Calculated properties

Within r²SCAN, rhombohedral potassium lithium gold arsenide KLi₂Au₂As₂ [No. 166] is found to have a formation energy of -0.61 eV per atom.